Simulation summary

Q: What does r²SCAN+U+rVV10 shifted to the HSE06 gap give for CsTi2Br7 (P2_1/m, monoclinic)?
A: The index of refraction at 30° to the a-axis for a wavelength of 589 nm is 1.96, the RI at 589 nm (31° from the c axis) is 2.11 and the b-axis refractive index at 589 nm is 2.11.

Task: estimate the r²SCAN shifted to the HSE06 gap result for BaAg4S3 (Cmcm).
Answer: refractive index along the a axis at 589 nm 2.89, b-axis refractive index at 589 nm 3.12 and refractive index at 589 nm for light polarized along c 2.84

Q: What does r²SCAN shifted to the HSE06 gap give for NaCuPaSe3 (Cmcm)?
A: The refractive index along the a axis at 589 nm is 2.71, the b-axis refractive index at 589 nm is 2.43 and the refractive index at 589 nm for light polarized along c is 2.75.

Task: estimate the r²SCAN+rVV10 shifted to the HSE06 gap result for Cs3Ge2Cl9 (P3m1, trigonal).
Answer: n⊥c (λ = 589 nm) 2.10 and refractive index at 589 nm for light polarized along c 2.06

Q: What does r²SCAN shifted to the HSE06 gap give for Pa2S5 (C2/c)?
A: The b-axis refractive index at 589 nm is 4.32, the refractive index at 589 nm normal to the ab plane is 4.35 and the refractive index along the a axis at 589 nm is 4.86.

Q: What does r²SCAN shifted to the HSE06 gap give for Ba4PdRe2O12 (C2/m, monoclinic)?
A: The refractive index at 589 nm nearly parallel to a* is 2.44, the RI at 589 nm (3° from the c axis) is 2.61 and the b-axis refractive index at 589 nm is 2.61.

Q: What does r²SCAN shifted to the HSE06 gap give for Al2CTe (I-42d, tetragonal)?
A: The n⊥c (λ = 589 nm) is 3.14 and the refractive index at 589 nm for light polarized along c is 2.95.

Q: What does r²SCAN+U+rVV10 shifted to the HSE06 gap give for KCaMoCl6 (P-31c, trigonal)?
A: The n⊥c (λ = 589 nm) is 1.79 and the refractive index at 589 nm for light polarized along c is 1.76.

Q: What does r²SCAN shifted to the HSE06 gap give for Ca6N3Br2Cl (P-3m1)?
A: The n⊥c (λ = 589 nm) is 2.15 and the refractive index at 589 nm for light polarized along c is 2.17.

Task: estimate the r²SCAN+rVV10 shifted to the HSE06 gap result for C20H32CdN4O6S2 (P-1, triclinic).
Answer: index of refraction at 33° to the a-axis for a wavelength of 589 nm 1.60, refractive index for 589 nm light polarised at an angle of 49° to the b-axis 1.77 and RI at 589 nm (30° from the c axis) 1.91

Q: What does r²SCAN shifted to the HSE06 gap give for Fr3RuH7 (Fmm2, orthorhombic)?
A: The refractive index along the a axis at 589 nm is 1.96, the b-axis refractive index at 589 nm is 1.99 and the refractive index at 589 nm for light polarized along c is 1.95.

Q: What does r²SCAN+rVV10 shifted to the HSE06 gap give for (NH4)2PO2NH2S (P-1, triclinic)?
A: The refractive index for 589 nm light polarised at an angle of 31° to the b-axis is 1.65, the RI at 589 nm (50° from the c axis) is 1.65 and the index of refraction at 42° to the a-axis for a wavelength of 589 nm is 1.74.

Q: What does r²SCAN+U+rVV10 shifted to the HSE06 gap give for Mn4(C2O4)(PO4)2·2H2O (P2_1/c, monoclinic)?
A: The b-axis refractive index at 589 nm is 1.59, the index of refraction at 31° to the a-axis for a wavelength of 589 nm is 1.64 and the RI at 589 nm (58° from the c axis) is 1.70.

Task: estimate the r²SCAN+rVV10 shifted to the HSE06 gap result for C13H14N4S (Pc).
Answer: RI at 589 nm (close to the ab-plane normal) 1.79, b-axis refractive index at 589 nm 1.79 and index of refraction at 3° to the a-axis for a wavelength of 589 nm 1.93

Q: What does r²SCAN+rVV10 shifted to the HSE06 gap give for C8H12CdN10O2 (Cc, monoclinic)?
A: The index of refraction at 11° to the a-axis for a wavelength of 589 nm is 1.55, the b-axis refractive index at 589 nm is 1.73 and the RI at 589 nm (33° from the c axis) is 1.78.

Q: What does r²SCAN shifted to the HSE06 gap give for Ac2SeF4 (R-3m)?
A: The n⊥c (λ = 589 nm) is 1.99 and the refractive index at 589 nm for light polarized along c is 1.98.

Q: What does r²SCAN+rVV10 shifted to the HSE06 gap give for Cs2Nb3O5Cl7 (C2/c, monoclinic)?
A: The refractive index at 589 nm for light polarized along c is 2.02, the b-axis refractive index at 589 nm is 2.03 and the index of refraction for 589 nm light polarized perpendicular to the bc-plane is 2.10.

Q: What does r²SCAN+rVV10 shifted to the HSE06 gap give for K3Na2GaBr6 (C2/m, monoclinic)?
A: The index of refraction at 34° to the a-axis for a wavelength of 589 nm is 1.80, the b-axis refractive index at 589 nm is 1.81 and the RI at 589 nm (47° from the c axis) is 1.82.

Task: estimate the r²SCAN+rVV10 shifted to the HSE06 gap result for C4H12CuN2O4 (P21/c).
Answer: RI at 589 nm (12° from the c axis) 1.53, b-axis refractive index at 589 nm 1.64 and index of refraction at 28° to the a-axis for a wavelength of 589 nm 1.65

Task: estimate the r²SCAN+rVV10 shifted to the HSE06 gap result for RaCaBr4 (P2/c, monoclinic).
Answer: RI at 589 nm (32° from the c axis) 1.80, b-axis refractive index at 589 nm 1.81 and index of refraction at 42° to the a-axis for a wavelength of 589 nm 1.82

Q: What does r²SCAN shifted to the HSE06 gap give for NaLi2AsF6 (R3, rhombohedral)?
A: The n⊥c (λ = 589 nm) is 1.57 and the refractive index at 589 nm for light polarized along c is 1.51.

Task: estimate the r²SCAN shifted to the HSE06 gap result for willemite-type Zn2GeO4.
Answer: n⊥c (λ = 589 nm) 1.77 and refractive index at 589 nm for light polarized along c 1.79
Measurements on Zn2GeO4 (R-3) find a refractive index of 1.769 (hexagonal, at 589 nm, in the basal plane) and a refractive index of 1.802 (hexagonal, at 589 nm, along c).

Task: estimate the r²SCAN+rVV10 shifted to the HSE06 gap result for Sr3In2P4 (Pnnm, orthorhombic).
Answer: refractive index along the a axis at 589 nm 3.07, b-axis refractive index at 589 nm 3.34 and refractive index at 589 nm for light polarized along c 3.28

Q: What does r²SCAN shifted to the HSE06 gap give for FrCuScF6 (Imma, orthorhombic)?
A: The refractive index along the a axis at 589 nm is 1.53, the b-axis refractive index at 589 nm is 1.47 and the refractive index at 589 nm for light polarized along c is 1.49.

Task: estimate the r²SCAN shifted to the HSE06 gap result for Cs3Sr2PaO6 (C2/m, monoclinic).
Answer: refractive index at 589 nm normal to the ab plane 1.88, refractive index along the a axis at 589 nm 1.90 and b-axis refractive index at 589 nm 1.90

Task: estimate the r²SCAN shifted to the HSE06 gap + SOC result for LiBiP2O7 (P2_1, monoclinic).
Answer: RI at 589 nm (32° from the c axis) 1.78, index of refraction at 11° to the a-axis for a wavelength of 589 nm 1.82 and b-axis refractive index at 589 nm 1.83

Task: estimate the r²SCAN+rVV10 shifted to the HSE06 gap result for SnN2F2 (Cm, monoclinic).
Answer: index of refraction at 51° to the a-axis for a wavelength of 589 nm 1.61, b-axis refractive index at 589 nm 1.66 and RI at 589 nm (22° from the c axis) 1.72

Q: What does r²SCAN+rVV10 shifted to the HSE06 gap give for C34H31NO2 (P1, triclinic)?
A: The refractive index for 589 nm light polarised at an angle of 36° to the b-axis is 1.76, the RI at 589 nm (42° from the c axis) is 1.82 and the index of refraction at 35° to the a-axis for a wavelength of 589 nm is 1.92.

Task: estimate the r²SCAN shifted to the HSE06 gap + SOC result for K4BiF (Cmcm, orthorhombic).
Answer: refractive index along the a axis at 589 nm 2.55, b-axis refractive index at 589 nm 2.74 and refractive index at 589 nm for light polarized along c 2.46

Task: estimate the r²SCAN+U shifted to the HSE06 gap result for V4O3F9 (P1, triclinic).
Answer: refractive index for 589 nm light polarised at an angle of 46° to the b-axis 1.87, index of refraction at 38° to the a-axis for a wavelength of 589 nm 2.02 and refractive index for 589 nm light polarised at an angle of 45° to the b-axis 2.30

Task: estimate the r²SCAN shifted to the HSE06 gap result for Li2AgAsO4 (I-42m, tetragonal).
Answer: n⊥c (λ = 589 nm) 1.82 and refractive index at 589 nm for light polarized along c 1.81

Q: What does r²SCAN+rVV10 shifted to the HSE06 gap give for RbHgUCl6 (P-31c)?
A: The n⊥c (λ = 589 nm) is 1.11 and the refractive index at 589 nm for light polarized along c is 1.49.